With r²SCAN + spin-orbit coupling, we obtain for positive charge carriers (holes) in zircon-type YAsO₄ a S (900 K, doping 1e+18 cm⁻³) of 874 μV/K, a S (900 K, doping 1e+19 cm⁻³) of 676 μV/K, a S (900 K, doping 1e+20 cm⁻³) of 478 μV/K and a S (900 K, doping 1e+21 cm⁻³) of 281 μV/K. With r²SCAN + spin-orbit coupling, we obtain for electrons in the conduction band of sperrylite (PtAs₂) (remark: The undoped crystal's own electrons and holes change the coefficient by 10 μV/K or more up to 10¹⁸ per cm³ at 600 K and up to 10¹⁹ at 900 K, and the second set's often at heavier doping and lower temperature too. Those values hang on the gap, and on giving electrons and holes the same relaxation time. r2SCAN usually makes a gap too narrow. HSE06 gives these bands a gap of 0.64 eV) a S (900 K, doping 1e+18 cm⁻³) of -19 μV/K, a S (900 K, doping 1e+19 cm⁻³) of -159 μV/K, a S (900 K, doping 1e+20 cm⁻³) of -186 μV/K and a S (900 K, doping 1e+21 cm⁻³) of -107 μV/K.